Computed values

Task: estimate the HSE06+D3 result for orthorhombic GaTmS$_{3}$ (Ama2, #40) (remark: 4f levels left out).
Answer: calculated E$_{g}$ 2.83 eV

Q: What does r²SCAN give for cubic Cr$_{4}$AlAgS$_{8}$ (F$\bar{4}$3m, #216) (600 K)?
A: The κ$_{ph}$ is 3.7 W/(m·K), the phonon thermal conductivity of the isotopically pure crystal is 3.7 W/(m·K), the lattice contribution to the thermal conductivity with 100 nm grains is 2.2 W/(m·K), the phonon thermal diffusivity D$_{ph}$ is 1.7 mm²/s, the ρc_v is 2.18 MJ/(m³ K) and the heat-capacity-weighted anharmonic phonon linewidth as a percentage of frequency is 1.6.

Q: What does r²SCAN+U give for monoclinic PuBa$_{2}$SbO$_{6}$ (C2/m, #12)?
A: The number of 5s electrons per antimony atom in filled states is 0.7, the centre of gravity of the occupied Sb 5s states with respect to the top of the valence band is -9.45 eV, the number of 5p electrons per antimony atom in filled states is 1.1, the centre of gravity of the occupied Sb 5p states with respect to the top of the valence band is -6.28 eV, the number of 2p electrons per oxygen atom in filled states is 5.0 and the centre of gravity of the occupied O 2p states with respect to the top of the valence band is -3.99 eV.

Task: estimate the r²SCAN+U shifted to the HSE06 gap result for 4H-Mn$_{2}$SrBaO$_{6}$.
Answer: long-wavelength index of refraction 2.30, high-frequency dielectric constant 5.29, RI at 589 nm 2.42, double refraction at long wavelengths 0.116, birefringence value (Δn) at λ = 589 nm 0.144 and V$_{d}$ 14